At the WC level, CsNaPH (space group P3m1) shows a volume of the unit cell (Z = 1) of 105.0 Å³.
At the r2SCAN level, Na4Ca4La2O9 (space group Cmmm, No. 65) shows a volume of the unit cell of 577.2 Å³, a number of atoms in the cell of 38 and a volume per atom of 15.19 Å³.
According to r2SCAN, NaSn2P2 (space group R-3m, No. 166) has a volume of the unit cell (hexagonal axes, 15 atoms) of 360.9 Å³ and a volume per atom of 24.06 Å³.
At the PET-MAD-S 1.6 (machine-learned potential) level, In3RbNa2BiAs (space group P3m1) shows a volume of the unit cell of 274.4 Å³, a number of formula units Z of 1 and a volume per atom of 34.30 Å³.
According to r2SCAN, Sc3BC (space group R-3m, No. 166) has a volume of the unit cell (hexagonal axes, Z = 6) of 482.4 Å³.
According to r2SCAN, LaPtGe3 (space group I4mm, No. 107) has a volume of the unit cell (Z = 2) of 203.1 Å³.
At the r2SCAN+rVV10 level, Cu5GaO3S (space group P2_1/c, No. 14) shows a volume of the unit cell (Z = 8) of 988.0 Å³.
According to r2SCAN, Ba6PdAg2Au (space group P2_1/c, No. 14) has a volume of the unit cell of 846.4 Å³ and a number of formula units Z of 2.
According to LDA, hexagonal gallium(II) telluride has a volume of the unit cell of 234.0 Å³ and a number of atoms in the cell of 8.
At the r2SCAN level, B2 TiCo shows a volume of the unit cell (2 atoms) of 26.68 Å³ and a volume per atom of 13.34 Å³.
According to PET-OMat-S (machine-learned potential), InGa2NAs2 (space group P3m1, No. 156) has a volume of the unit cell of 256.4 Å³ and a number of atoms in the cell of 12.
At the PET-MAD (a learned potential that was trained on r2SCAN), at its own relaxed structure and not DFT's level, rhombohedral bismuth(III) selenide shows a volume of the unit cell (hexagonal axes) of 446.4 Å³ and a number of formula units Z of 3.
According to rVV10, C2H4As4 (space group Cc) has a volume of the unit cell (40 atoms) of 641.8 Å³.
According to PET-OMat-S (machine-learned potential), Ca6Sc2N2Bi3Sb (space group C2) has a volume of the unit cell (Z = 2) of 707.8 Å³ and a volume per atom of 25.28 Å³.
At the r2SCAN level, BaCuSO (space group Pmmm, No. 47) shows a volume of the unit cell of 80.49 Å³ and a number of atoms in the cell of 4.
According to EAM (force field), TiW3 (space group Immm) has a volume of the unit cell of 130.2 Å³ and a number of formula units Z of 2.